Simulation summary

| Crystal | Symmetry | Case | Functional | Remark | Result |
|---|---|---|---|---|---|
| TlHS4 | P-1 | - | r2SCAN+rVV10 | - | electrons per atom (filled shells, Tl 6s) 2.0; band centre from the valence band top (filled shells, Tl 6s) -4.10 eV; electrons per atom (filled shells, Tl 6p) 0.9; electrons per atom (filled shells, H 1s) 0.6; band centre from the valence band top (filled shells, H 1s) -6.07 eV; electrons per atom (filled shells, S 3p) 4.2 |
| TaSn2Pt2Se10 | P-3m1 | -0.8% uniaxial deformation along [1-100] | r2SCAN+D3(BJ) | - | density of states within about 0.4 eV of the Fermi level 0.191 states/eV per atom; energy relative to the unstrained cell 0.522 meV/atom; uniaxial stress, positive in tension -0.926 GPa |
| TiNi contact on Si (001) | - | - | r2SCAN | - | interface energy -0.21 J/m² |
| Zr2Be17 | R-3m | - | r2SCAN | - | reflectance (450 nm) 48 %; reflectance (550 nm) 52 %; reflectance (633 nm) 53 %; reflectance (650 nm) 53 % |
| Sr3Ir4Ga4 | I-43m | - | r2SCAN | - | electron phonon coupling lambda 0.35; three lowest branches share of lambda 18 %; superconducting temperature 0.00 K; superconducting temperature anisotropic 0.00 K; Sommerfeld coefficient with phonon enhancement 15 mJ/(K² mol of formula units); states of both spins at Fermi level 0.43 per eV per atom |
| LuMoO4 | C2/c | - | r2SCAN+U, with HSE06's ε∞ | - | highest vibration at Γ, with the longitudinal shift 845 cm⁻¹ |
| TiSn3O8 | Immm | - | r2SCAN | - | static dielectric constant 20.0 |
| ordered RhSn0.75Si0.25 | Pm | - | r2SCAN | - | field gradient Vzz (Si) 2.30 ×10²¹ V/m²; field gradient's asymmetry (Si) 0.60 |
| MgCoZn12 | C2/m | - | r2SCAN | - | interband ε2 (0.5 eV) 68; interband ε2 (0.75 eV) 44; interband ε2 (1 eV) 48; interband ε2 (1.25 eV) 40; interband ε2 (1.5 eV) 39; interband ε2 (2 eV) 40 |
| ordered In0.75Al0.25Sb | P-43m | H_i | the study of a defect (r2SCAN+rVV10, against HSE06's band edges) | - | defect's formation energy in mid-gap, under the growth that favours it 1.82 eV |
| PdPtAgZn | I4/mmm | - | r2SCAN | - | lowest optical phonon at the zone centre (negative if imaginary) 85.71 cm⁻¹ |
| Cs2Na2P2S6 | C2/m | - | r2SCAN+rVV10 | - | electron mass (along b) 0.49 m_e; electron mass (at 10° from the normal to the ab plane) 0.79 m_e; electron mass (at 10° from a) 1.1 m_e |
| NaFe(SeO4)2 | C2/m | calculated at 300 K | r2SCAN+U | - | cubic forces at classical thermal displacements percent of harmonic 16; four phonon percent of heat carrying phonons scattering 23; tunnelling percent of conductivity 19 |
| Cu2V6O15 | P-1 | - | HSE06 | - | calculated gap of one spin 1.72 eV |
| Hf3CoN | Cmcm | - | r2SCAN | the magnetic order is undecided | largest atomic moment 0.98 μB; magnetisation 0.11 T; size of the spin polarisation at Fermi level 8 %; lead of parallel spins over the best other order 4 meV per magnetic atom |
| Bi2Ge3Se6 | R-3m | - | HSE06 | - | calculated band gap 0.65 eV |